First-principles data

With HSE, we obtain for CuBiS2 (Pnma, no. 62) (at 1.5 GPa) a calculated energy gap of 1.31 eV. Experimentally, CuBiS2 (Pnma) at ambient pressure has a band gap of 1.65 eV.
Calculations on Y8CoAl3 (P6_3mc, no. 186) with r²SCAN yield an Y 4d electron count per atom (filled states) of 2.1, a VBM-referenced center of mass of the occupied Y 4d partial DOS of -1.39 eV, a Co 3d electron count per atom (filled states) of 7.8, a VBM-referenced center of mass of the occupied Co 3d partial DOS of -1.69 eV, an Al 3p electron count per atom (filled states) of 2.5 and a VBM-referenced center of mass of the occupied Al 3p partial DOS of -1.59 eV.